Calculated properties

tetragonal HfMnPt₆ (space group P4/mmm) was studied in DFT-r2SCAN, where its energy above hull equals 0.0 meV/atom, its cohesive energy equals 6.30 eV/atom, its states at Fermi level equals 0.68 per eV per atom, its unenhanced Sommerfeld coefficient equals 12.72 mJ/(mol K²), its density equals 18.75 g/cm³ and its formation energy with spin-orbit coupling equals -0.818 eV/atom.
monoclinic Zr₄CoCuP₂ (space group Pm) was studied in DFT-r2SCAN, where its energy above hull equals 8 meV/atom, its cohesive energy equals 5.72 eV/atom, its states at Fermi level equals 0.53 per eV per atom, its unenhanced Sommerfeld coefficient equals 10.00 mJ/(mol K²) and its density equals 6.75 g/cm³.
orthorhombic ScRuSn (space group Cmcm) was studied in DFT-r2SCAN, where its energy above hull equals 92 meV/atom, its cohesive energy equals 5.09 eV/atom, its states at Fermi level equals 0.52 per eV per atom, its unenhanced Sommerfeld coefficient equals 3.66 mJ/(mol K²), its density equals 7.65 g/cm³ and its formation energy with spin-orbit coupling equals -0.564 eV/atom.
Within DFT-r2SCAN, trigonal Pt₃AgAu₂ (space group P3̄m1) is found to have an energy above hull of 27 meV/atom, a cohesive energy of 4.47 eV/atom, a states at Fermi level of 0.43 per eV per atom, an unenhanced Sommerfeld coefficient of 6.12 mJ/(mol K²), a density of 18.56 g/cm³ and a formation energy with spin-orbit coupling of -0.009 eV/atom.